Computed values

Formula & Space group & Theory & Enthalpy of formation [eV/atom] \\
\hline
BiInF6 & R-3 & r2SCAN+rVV10 & -2.68 \\
Sc2CBi & R-3m & r2SCAN & -0.77 \\
MoCr8 & I4/mmm & r2SCAN & 0.06 \\
Na3MnTi2S6 & P-1 & r2SCAN & -1.48 \\